Simulation summary

GaY4PS2 (space group P2/m) | DFT-HSE06 | cell volume 181.6 Å³ | number of formula units Z 1
MoV2O8 (space group P1) | DFT-r2SCAN | cell volume 145.8 Å³ | number of atoms in the cell 11
strontium monoxide (space group P3m1) | DFT-r2SCAN | unit cell volume (Z = 10) 382.6 Å³
Sb2SSe2 (space group C2/m) | rev-vdW-DF2 | volume of the conventional unit cell (Z = 2) 268.2 Å³ | volume per atom 26.82 Å³
Bi2Hf5N3 (space group R-3m) | DFT-PBEsol | unit cell volume (hexagonal axes) 475.9 Å³ | number of atoms in the cell 30
sodium bismuth disulfide (space group P4/mmm) | PBE+D3(BJ) | volume of the unit cell 89.32 Å³ | number of formula units Z 1
AlZn2Rh4Ti (space group P4/mmm) | DFT-PBEsol | cell volume V (Z = 1) 106.8 Å³
TiCsI3 (space group Pm-3m) | DFT-PBEsol | cell volume V (Z = 1) 185.3 Å³ | volume per atom 37.06 Å³
Ag3Li (space group I4/mmm) | DFT-PBEsol | unit cell volume (Z = 2) 128.3 Å³
GdV (space group P4/nmm) | DFT-r2SCAN | unit cell volume 94.92 Å³ | number of formula units Z 2
CdPd6Sb (space group P4/mmm) | PET-OMAD-S (machine-learned potential) | cell volume V (8 atoms) 125.0 Å³ | volume per atom 15.62 Å³
BaSrSi (space group P4/nmm) | DFT-r2SCAN | unit cell volume 223.6 Å³ | number of atoms in the cell 6 | volume per atom 37.26 Å³